First-principles data

crystal & space group & case & method & remark & calculated band gap Eg [eV] & experiment \\
\hline
CdHgSTe & R3m, no. 160 & - & LDA & - & 0.0 & - \\
N2SeZr2 & Immm, no. 71 & - & r2SCAN & - & 1.9 & - \\
SrO2 (strontium dioxide) & I4/mmm, no. 139 & - & an optimally tuned hybrid with spin-orbit coupling & - & 6.4 & - \\
BeCd2SeTe3Zn & Cm, no. 8 & - & r²SCAN+rVV10 & - & 1.3 & - \\
BiBr6KRb2 & P2_1/c, no. 14 & - & HSE06 & - & 4.4 & - \\
IrS2Tl & R-3m, no. 166 & - & HSE06 & - & 0.5 & - \\
monohydrocalcite (CaCO3·H2O) & - & - & HSE06 & - & 7.4 & - \\
C2H8N10 & P21/c & - & HSE06 & - & 5.5 & - \\
NRuW & C2/m, no. 12 & - & HSE06 & - & 0.0 & - \\
AgF2Na & P2_1/m, no. 11 & -1% strain applied along the [100] axis & DD-RSH-CAM & - & 5.4 & - \\
Sm3Cu6Sn5 & Immm & - & r2SCAN & 4f levels left out & 0.0 & - \\
LiS2Tl & P-3m1, no. 164 & - & HSE06 with spin-orbit coupling & - & 1.5 & - \\
wurtzite boron monophosphide & - & - & GW (G₀W₀@r²SCAN) & - & 1.9 & BP (adamantine, F-43m): band gap 2.0 eV (300 K) \\
La2Rh12Sb7 & P-3 & - & r2SCAN & - & 0.0 & - \\
Al2As2InSb & I-4m2, no. 119 & (100) slab, slab thickness = 6.3 Å & HSE03 & - & 0.5 & - \\
Fe3Ir12Rh & P4/mmm, no. 123 & - & r2SCAN & - & 0.0 & - \\
CaNb4O10 & P1, no. 1 & - & r2SCAN & - & 0.3 & - \\
Cd2PbSeTe2 & P3m1, no. 156 & at 2 GPa & SCAN+rVV10 & - & 0.6 & - \\
Cl6HgPuTl2 & R3, no. 146 & - & HSE06 & - & 1.7 & - \\
Rb2SnTe4Zn & I-42m, no. 121 & -1% strain applied along the [001] axis & HSE06 & - & 1.6 & - \\
CdAlGaSe3Te & P1 & -1.5% biaxial strain in the (100) plane & HSE06 & - & 2.5 & - \\
OTi6 & P-31m, no. 162 & - & vdW-DF-C09 & - & 0.0 & - \\
InMg2SnSr & I4mm, no. 107 & - & WC & - & 0.0 & - \\
Dion–Jacobson layered perovskite BiCsNb2O7 & - & - & GW (G₀W₀@r²SCAN) & - & 4.3 & - \\